With r²SCAN+rVV10 with HSE06 band edges, we obtain for the Te_i defect in CsHgLiTe2 (I-4m2) a ZPL energy for electron capture by the +1 charge state of 1.15 eV, an E_rel (e⁻ capture at q = +1) of 0.46 eV, a mean energy of the phonons coupled to electron capture by a center of charge +1 of 15 meV, a lower bound on the Huang–Rhys factor S for electron capture in charge state +1 of 30.6, a classical energy barrier to non-radiative electron capture by the defect in charge state +1 of 0.25 eV and a vertical emission energy for radiative electron capture by the +1 state of 0.69 eV. Calculations on the Ba_Rb defect in I5Rb3Tl2 (C2/m) (4i site at (0.2, 0, 0.8)) with r²SCAN+rVV10 with HSE06 band edges (remark: further charges may be stable) yield a ZPL position for hole capture by a center of charge 0 of 3.14 eV, a reorganization energy for hole capture by the q = 0 defect of 1.00 eV, an average phonon energy ⟨ħω⟩ for hole trapping at a defect of charge 0 of 6 meV, a lower limit of the Huang-Rhys parameter for hole capture at q = 0 of 168.1, a crossing-point barrier for nonradiative multiphonon hole capture by the center in charge state 0 of 1.16 eV and an E_em (radiative h⁺ capture, initial charge 0) of 2.15 eV. With r²SCAN+rVV10 with HSE06 band edges, we obtain for the V_Te defect in Ga2InTe3 (C2/m) (4i site at (0.47, 0, 0.68)) a ZPL position for hole capture by a center of charge -1 of 1.06 eV, a reorganization energy for hole capture by the q = -1 defect of 0.36 eV, an average phonon energy ⟨ħω⟩ for hole trapping at a defect of charge -1 of 12 meV, a lower limit of the Huang-Rhys parameter for hole capture at q = -1 of 30.0, a crossing-point barrier for nonradiative multiphonon hole capture by the center in charge state -1 of 0.34 eV and an E_em (radiative h⁺ capture, initial charge -1) of 0.70 eV. Calculations on interstitial As in InAsS3 (Pnma) with r²SCAN+rVV10 with HSE06 band edges yield a ZPL position for hole capture by a center of charge +1 of 1.44 eV, a reorganization energy for hole capture by the q = +1 defect of 0.40 eV, an average phonon energy ⟨ħω⟩ for hole trapping at a defect of charge +1 of 17 meV, a lower limit of the Huang-Rhys parameter for hole capture at q = +1 of 22.9, a crossing-point barrier for nonradiative multiphonon hole capture by the center in charge state +1 of 0.69 eV and an E_em (radiative h⁺ capture, initial charge +1) of 1.04 eV. Calculations on the Ta_Al defect in YAG (Al5O12Y3) (Ia-3d) (site 16a: 0 0 0) with HSE06 hybrid DFT yield a ZPL position for hole capture by a center of charge +1 of 4.56 eV, a reorganization energy for hole capture by the q = +1 defect of 1.14 eV, an average phonon energy ⟨ħω⟩ for hole trapping at a defect of charge +1 of 85 meV, a lower limit of the Huang-Rhys parameter for hole capture at q = +1 of 13.5, a crossing-point barrier for nonradiative multiphonon hole capture by the center in charge state +1 of 2.55 eV and an E_em (radiative h⁺ capture, initial charge +1) of 3.41 eV. Calculations on the F_O defect in FO3ScTe (Pnna) (at (0.06, 0.55, 0.59) on a 8e lattice site) with r²SCAN with HSE06 band edges yield a ZPL position for hole capture by a center of charge 0 of 3.11 eV, a reorganization energy for hole capture by the q = 0 defect of 1.66 eV, an average phonon energy ⟨ħω⟩ for hole trapping at a defect of charge 0 of 50 meV, a lower limit of the Huang-Rhys parameter for hole capture at q = 0 of 32.9, a crossing-point barrier for nonradiative multiphonon hole capture by the center in charge state 0 of 0.32 eV and an E_em (radiative h⁺ capture, initial charge 0) of 1.45 eV. Calculations on Nb on Th's site in ThNI (P4/nmm) with r²SCAN+rVV10 with HSE06 band edges yield a ZPL energy for electron capture by the +1 charge state of 1.90 eV, an E_rel (e⁻ capture at q = +1) of 0.47 eV, a mean energy of the phonons coupled to electron capture by a center of charge +1 of 64 meV, a classical energy barrier to non-radiative electron capture by the defect in charge state +1 of 1.07 eV, a vertical emission energy for radiative electron capture by the +1 state of 1.43 eV and a 300 K emission peak width (FWHM) for capture of a CBM electron by the +1 charge state of 0.45 eV. Calculations on Co on In's site in bixbyite In2O3 (Ia-3) (site 8a at 0 0 0) with HSE06 hybrid DFT (remark: further charges may be stable) yield a ZPL energy for electron capture by the +1 charge state of 1.56 eV, an E_rel (e⁻ capture at q = +1) of 0.58 eV, a mean energy of the phonons coupled to electron capture by a center of charge +1 of 66 meV, a lower bound on the Huang–Rhys factor S for electron capture in charge state +1 of 8.7, a classical energy barrier to non-radiative electron capture by the defect in charge state +1 of 0.42 eV and a vertical emission energy for radiative electron capture by the +1 state of 0.98 eV. With r²SCAN with HSE06 band edges, we obtain for the Ta_i defect in BaO6Ta2 (P-31m) a ZPL position for hole capture by a center of charge +4 of 3.29 eV, a reorganization energy for hole capture by the q = +4 defect of 1.11 eV, an average phonon energy ⟨ħω⟩ for hole trapping at a defect of charge +4 of 80 meV, a crossing-point barrier for nonradiative multiphonon hole capture by the center in charge state +4 of 1.06 eV, an E_em (radiative h⁺ capture, initial charge +4) of 2.17 eV and an emission bandwidth at 300 K for hole capture by a center of charge +4 of 0.73 eV. With r²SCAN with HSE06 band edges, we obtain for F on O's site in Sr2MgMoO6 (I4/m) (site 8h at 0.22 0.29 0) (remark: further charges may be stable) a ZPL position for hole capture by a center of charge 0 of 2.88 eV, a reorganization energy for hole capture by the q = 0 defect of 0.85 eV, an average phonon energy ⟨ħω⟩ for hole trapping at a defect of charge 0 of 79 meV, a lower limit of the Huang-Rhys parameter for hole capture at q = 0 of 10.8, a crossing-point barrier for nonradiative multiphonon hole capture by the center in charge state 0 of 1.22 eV and an E_em (radiative h⁺ capture, initial charge 0) of 2.03 eV. Calculations on the Na_Sr defect in B1 SSr with r²SCAN+rVV10 with HSE06 band edges (remark: further charges may be stable) yield a ZPL energy for electron capture by the 0 charge state of 2.94 eV, an E_rel (e⁻ capture at q = 0) of 0.48 eV, a mean energy of the phonons coupled to electron capture by a center of charge 0 of 24 meV, a lower bound on the Huang–Rhys factor S for electron capture in charge state 0 of 19.8, a classical energy barrier to non-radiative electron capture by the defect in charge state 0 of 3.12 eV and a vertical emission energy for radiative electron capture by the 0 state of 2.45 eV. Calculations on P on S's site in 1T-HfS2 (P-3m1) with HSE06 hybrid DFT yield a ZPL energy for electron capture by the 0 charge state of 1.28 eV, an E_rel (e⁻ capture at q = 0) of 0.49 eV, a mean energy of the phonons coupled to electron capture by a center of charge 0 of 27 meV, a lower bound on the Huang–Rhys factor S for electron capture in charge state 0 of 18.1, a classical energy barrier to non-radiative electron capture by the defect in charge state 0 of 0.32 eV and a vertical emission energy for radiative electron capture by the 0 state of 0.79 eV. Calculations on Li on Sr's site in Ra2SrSe3 (P-3m1) with r²SCAN+rVV10 with HSE06 band edges (remark: further charges may be stable) yield a ZPL energy for electron capture by the 0 charge state of 2.22 eV, an E_rel (e⁻ capture at q = 0) of 0.50 eV, a mean energy of the phonons coupled to electron capture by a center of charge 0 of 17 meV, a lower bound on the Huang–Rhys factor S for electron capture in charge state 0 of 29.9, a classical energy barrier to non-radiative electron capture by the defect in charge state 0 of 1.47 eV and a vertical emission energy for radiative electron capture by the 0 state of 1.72 eV. Calculations on the V_Al defect in krieselite (Al2F2GeO4) with r²SCAN with HSE06 band edges yield a ZPL energy for electron capture by the -2 charge state of 2.53 eV, an E_rel (e⁻ capture at q = -2) of 1.29 eV, a mean energy of the phonons coupled to electron capture by a center of charge -2 of 74 meV, a lower bound on the Huang–Rhys factor S for electron capture in charge state -2 of 17.3, a classical energy barrier to non-radiative electron capture by the defect in charge state -2 of 0.30 eV and a vertical emission energy for radiative electron capture by the -2 state of 1.25 eV. With r²SCAN with HSE06 band edges, we obtain for the H_i defect in fresnoite (Ba2O8Si2Ti) a ZPL position for hole capture by a center of charge -1 of 4.12 eV, a reorganization energy for hole capture by the q = -1 defect of 2.82 eV, an E_em (radiative h⁺ capture, initial charge -1) of 1.30 eV and an emission bandwidth at 300 K for hole capture by a center of charge -1 of 0.96 eV. With r²SCAN with HSE06 band edges, we obtain for the Li_Mg defect in CuInMg2S4 (I-42m) (remark: further charges may be stable) a ZPL energy for electron capture by the 0 charge state of 1.80 eV, an E_rel (e⁻ capture at q = 0) of 0.12 eV, a vertical emission energy for radiative electron capture by the 0 state of 1.68 eV and a 300 K emission peak width (FWHM) for capture of a CBM electron by the 0 charge state of 0.18 eV.